Calculated properties

r2SCAN + SOC run on CaHgSn (space group P63mc) (remark: The undoped crystal's own electrons and holes change the coefficient by 10 μV/K or more up to 10²⁰ per cm³ at 300 K, up to 10²⁰ at 600 K and up to 10²⁰ at 900 K, and the second set's often at heavier doping and lower temperature too. Those values, of which some even have their sign reversed, hang on the overlap, and on giving electrons and holes the same relaxation time. r2SCAN can close a real gap. HSE06 gives these bands no gap) finished: undoped conductivity σ along lattice vector a divided by scattering time τ at 300 K = 49 ×10¹⁸ per Ω m s, undoped conductivity σ along lattice vector a divided by scattering time τ at 600 K = 56 ×10¹⁸ per Ω m s, undoped conductivity σ along lattice vector a divided by scattering time τ at 900 K = 63 ×10¹⁸ per Ω m s, undoped electrical conductivity over relaxation time along the c axis at 300 K = 21 ×10¹⁸ per Ω m s, undoped electrical conductivity over relaxation time along the c axis at 600 K = 25 ×10¹⁸ per Ω m s, undoped electrical conductivity over relaxation time along the c axis at 900 K = 31 ×10¹⁸ per Ω m s
HSE06 run on ErHCl (space group R-3m) finished: 300 K conductivity-to-relaxation-time ratio (undoped) = 49 ×10¹⁸ per Ω m s, 600 K conductivity-to-relaxation-time ratio (undoped) = 50 ×10¹⁸ per Ω m s, 900 K conductivity-to-relaxation-time ratio (undoped) = 52 ×10¹⁸ per Ω m s
HSE06 + SOC run on NbP (niobium monophosphide) (space group I41md) finished: 300 K conductivity-to-relaxation-time ratio (undoped) = 24 ×10¹⁸ per Ω m s, 600 K conductivity-to-relaxation-time ratio (undoped) = 37 ×10¹⁸ per Ω m s, 900 K conductivity-to-relaxation-time ratio (undoped) = 52 ×10¹⁸ per Ω m s
r2SCAN + SOC run on InSeF (space group C2/m) finished: 900 K conductivity-to-relaxation-time ratio (undoped) = 0.0013 ×10¹⁸ per Ω m s
r2SCAN + SOC run on AgInSe2 (AISe) (space group R-3m) (remark: The undoped crystal's own electrons and holes change the coefficient by 10 μV/K or more up to 10²¹ per cm³ at 300 K, up to 10²¹ at 600 K and up to 10²¹ at 900 K, and the second set's often at heavier doping and lower temperature too. Those values hang on the overlap, and on giving electrons and holes the same relaxation time. r2SCAN can close a real gap. HSE06 gives these bands a gap of 0.15 eV) finished: undoped conductivity σ along lattice vector a divided by scattering time τ at 300 K = 25 ×10¹⁸ per Ω m s, undoped conductivity σ along lattice vector a divided by scattering time τ at 600 K = 39 ×10¹⁸ per Ω m s, undoped conductivity σ along lattice vector a divided by scattering time τ at 900 K = 55 ×10¹⁸ per Ω m s, undoped electrical conductivity over relaxation time along the c axis at 300 K = 37 ×10¹⁸ per Ω m s, undoped electrical conductivity over relaxation time along the c axis at 600 K = 49 ×10¹⁸ per Ω m s, undoped electrical conductivity over relaxation time along the c axis at 900 K = 62 ×10¹⁸ per Ω m s
HSE06 + SOC run on Zr2TiPd4As4 (space group Pm) finished: intrinsic conductivity per relaxation time σ/τ at 300 K along the least conductive axis = 20 ×10¹⁸ per Ω m s, intrinsic conductivity per relaxation time σ/τ at 600 K along the least conductive axis = 19 ×10¹⁸ per Ω m s, intrinsic conductivity per relaxation time σ/τ at 900 K along the least conductive axis = 20 ×10¹⁸ per Ω m s
r2SCAN + SOC run on PdBr2 (space group C2/c) (remark: The undoped crystal's own electrons and holes change the coefficient by 10 μV/K or more up to 10¹⁸ per cm³ at 600 K and up to 10¹⁹ at 900 K, and the second set's often at heavier doping and lower temperature too. Those values, of which some even have their sign reversed, hang on the gap, and on giving electrons and holes the same relaxation time. r2SCAN usually makes a gap too narrow. HSE06 gives these bands a gap of 1.84 eV) finished: 600 K conductivity-to-relaxation-time ratio (undoped) = 0.0056 ×10¹⁸ per Ω m s, 900 K conductivity-to-relaxation-time ratio (undoped) = 0.13 ×10¹⁸ per Ω m s
HSE06 + SOC run on Ca2Mg2CuP3 (space group P63/mmc) finished: undoped conductivity σ along lattice vector a divided by scattering time τ at 600 K = 0.00019 ×10¹⁸ per Ω m s, undoped conductivity σ along lattice vector a divided by scattering time τ at 900 K = 0.014 ×10¹⁸ per Ω m s
r2SCAN + SOC run on TlAgI2 (space group I4/mcm) finished: 900 K conductivity-to-relaxation-time ratio (undoped) = 0.00070 ×10¹⁸ per Ω m s
HSE06 + SOC run on Ag2ZnSnTe4 (space group I-4) finished: 600 K conductivity-to-relaxation-time ratio (undoped) = 0.0030 ×10¹⁸ per Ω m s, 900 K conductivity-to-relaxation-time ratio (undoped) = 0.056 ×10¹⁸ per Ω m s
HSE06 + SOC run on AgScSe2 (space group P-3m1) finished: undoped conductivity σ along lattice vector a divided by scattering time τ at 900 K = 0.0018 ×10¹⁸ per Ω m s, undoped electrical conductivity over relaxation time along the c axis at 900 K = 0.00092 ×10¹⁸ per Ω m s
HSE06 + SOC run on PdS2 (space group C2/m) finished: 600 K conductivity-to-relaxation-time ratio (undoped) = 0.0034 ×10¹⁸ per Ω m s, 900 K conductivity-to-relaxation-time ratio (undoped) = 0.091 ×10¹⁸ per Ω m s
r2SCAN + SOC run on ZnO (space group P63mc) (remark: The undoped crystal's own electrons and holes change the coefficient by 10 μV/K or more up to 10¹⁸ per cm³ at 900 K, and the second set's often at heavier doping and lower temperature too. Those values hang on the gap, and on giving electrons and holes the same relaxation time. r2SCAN usually makes a gap too narrow. HSE06 gives these bands a gap of 2.45 eV) finished: 900 K conductivity-to-relaxation-time ratio (undoped) = 0.0071 ×10¹⁸ per Ω m s
r2SCAN + SOC run on Cu2CdSiSe4 (space group I-42m) (remark: The undoped crystal's own electrons and holes change the coefficient by 10 μV/K or more up to 10¹⁹ per cm³ at 900 K, and the second set's often at heavier doping and lower temperature too. Those values hang on the gap, and on giving electrons and holes the same relaxation time. r2SCAN usually makes a gap too narrow. HSE06 gives these bands a gap of 1.45 eV) finished: undoped conductivity σ along lattice vector a divided by scattering time τ at 600 K = 0.0050 ×10¹⁸ per Ω m s, undoped conductivity σ along lattice vector a divided by scattering time τ at 900 K = 0.10 ×10¹⁸ per Ω m s, undoped electrical conductivity over relaxation time along the c axis at 600 K = 0.0051 ×10¹⁸ per Ω m s, undoped electrical conductivity over relaxation time along the c axis at 900 K = 0.099 ×10¹⁸ per Ω m s
r2SCAN + SOC run on SrMg2As2 (space group P-3m1) finished: 900 K conductivity-to-relaxation-time ratio (undoped) = 0.00048 ×10¹⁸ per Ω m s
HSE06 + SOC run on Cs2Te3 (space group Cmc21) finished: undoped conductivity σ along lattice vector a divided by scattering time τ at 600 K = 0.00080 ×10¹⁸ per Ω m s, undoped conductivity σ along lattice vector a divided by scattering time τ at 900 K = 0.042 ×10¹⁸ per Ω m s, undoped electrical conductivity over relaxation time along the c axis at 600 K = 0.00046 ×10¹⁸ per Ω m s, undoped electrical conductivity over relaxation time along the c axis at 900 K = 0.025 ×10¹⁸ per Ω m s